Bi2O2S3Sr2 [C2/m, #12], substitutional La impurity at the Sr site (La_Sr), in the growth limit that most favours this defect by r2SCAN with HSE06 band edges → formation energy with Fermi level in mid gap 0.18 eV
Br2FTi [Immm, #71] by r2SCAN+U+rVV10 → mean field temperature 32 K, Curie Weiss temperature -40 K, magnon bandwidth 14 meV, fastest magnon speed 7.5 km/s
titanium ruthenium arsenide (Ti5Ru6As), (001) slab, around 13 Å in thickness, indices relative to the ordered structure's axes, outermost Ti exchanged for V by r2SCAN meta-GGA (remark: doubtful) → work function 4.62 eV
bismuth molybdenum oxide (Bi6MoO12) [R-3, #148], temperature: 900, bands: hse06, carriers: electrons, doping: 19 by r2SCAN's bands fitted to HSE06's (with spin-orbit coupling) → band gap of the bands used, in HSE06 with spin-orbit coupling 2.44 eV
SSe3Sn4 [Pmn21, #31] by r2SCAN+rVV10 → energy above hull 56 meV/atom, cohesive energy 3.56 eV/atom, density 5.71 g/cm³, formation energy with spin-orbit coupling -0.423 eV/atom
Sr2Pd5Pt5 [Pmmm] by r2SCAN meta-GGA → nearest neighbours (Pt–Pt) 2.68 Å, nearest neighbours (Pd–Pt) 2.69 Å, nearest neighbours (Pd–Pd) 2.71 Å, nearest neighbours (Sr–Pd) 3.11 Å
Ge2Te [Cmcm, #63] by r2SCAN+D4 → bulk modulus 33 GPa
Y3Zr3CuTe2 [P-62m], (10-10) surface, ending in Y over Te by r2SCAN meta-GGA → surface energy 0.93 J/m²
calcium tin bismuth nitride (Ca2SnBiN) [P4/mmm, #123], 119Sn Mössbauer effect by r2SCAN meta-GGA → isomer shift against CaSnO3 or SnO2 (Sn) 2.59 mm/s, quadrupole splitting (Sn) 0.23 mm/s, field gradient Vzz (Sn) -2.78 ×10²¹ V/m², field gradient's asymmetry (Sn) 0.00
vanadium oxide (V8O) [C2/m, #12] by HSE06 hybrid DFT → calculated band gap 0.00 eV
Sc2CoNi [Amm2] by r2SCAN meta-GGA → mean Bader basin volume (Sc) 11.7 Å³, mean Bader basin volume (Co) 21.7 Å³, mean Bader basin volume (Ni) 21.1 Å³
zirconium copper arsenide (Zr3CuAs) [Cmcm, #63] by GGA-PBEsol → density 6.929 g/cm³, mean distance to the nearest neighbour 2.619 Å, lattice constant a 3.856 Å, lattice constant b 10.46 Å, lattice constant c 9.800 Å, mean distance from the As site to its 6 nearest neighbours 2.611 Å
KNiPO4 [Pna21] by r2SCAN+U → bulk modulus 59 GPa
barium yttrium rhenium oxide (Ba4YRe2O12) [R-3m, #166] by r2SCAN meta-GGA → calculated whole band gap of the insulating spin 2.75 eV
chalcopyrite As2MgSn [I-42d, #122] by an optimally tuned hybrid (PBE-based, with a spin-orbit correction) → calculated excess of the least direct gap over the band gap, by the optimally tuned hybrid 0.00 eV
barium tin oxide (Ba4Sn3O10) [I4/mmm, #139], substitutional Sb impurity at the Sn site (Sb_Sn), 4e site at (0, 0, 0.14), most favorable growth conditions for the defect by r2SCAN with HSE06 band edges (remark: further charges may be stable) → formation energy with Fermi level at valence band top (charge +1) -3.01 eV